{"compound": "Ge1 Ra2", "space_group": "Fm-3m", "method": "DFT (r2SCAN)", "magnetic moment [μB per formula unit]": 0.00}
{"compound": "SiS (silicon monosulfide)", "space_group": "Cmcm", "method": "B3LYP", "net moment per formula unit [μB]": 0.00}
{"compound": "Cl6 Cs2 Pb1 Pd1", "space_group": "Fm-3m", "method": "r2SCANh", "total magnetic moment [μB/formula unit]": 0.00}
{"compound": "Sr7Pb2Ta2N6", "space_group": "C2", "method": "r2SCANh", "total spin moment [μB per formula unit]": 0.00}
{"compound": "Co1 Mn2 O6 Ti1", "space_group": "R3", "method": "DFT-LDA", "total spin moment [μB/formula unit]": 3.97}
{"compound": "BiSeBr (bismuth selenobromide)", "space_group": "P3m1", "method": "r2SCAN+rVV10", "net moment per formula unit [μB]": 0.00}
{"compound": "Ni2 O5 Zn1 Zr1", "space_group": "Cmcm", "method": "r2SCAN+U", "magnetic moment [μB per formula unit]": 0.00}
{"compound": "As1 Br1 Th1", "space_group": "Pmmn", "method": "r2SCAN+rVV10", "magnetic moment [μB/formula unit]": 0.00}
{"compound": "Fe2 Ta1 Ti1", "space_group": "Fm-3m", "method": "DFT (r2SCAN)", "total magnetic moment [μB per formula unit]": 1.05}
{"compound": "Cr7 K1 O12", "space_group": "R-3", "method": "DFT (r2SCAN)", "remark": "the magnetic order is undecided", "net moment per formula unit [μB]": 19.0}
{"compound": "rhombohedral lanthanum ferrite", "space_group": "R-3c", "method": "DFT (r2SCAN)", "remark": "other calculations of this phase find no net moment", "magnetic moment [μB/formula unit]": 4.94}
{"compound": "KPrS2", "space_group": "R-3m", "method": "TASK", "remark": "other calculations of this phase find no net moment", "total magnetic moment per formula unit [μB]": 2.0}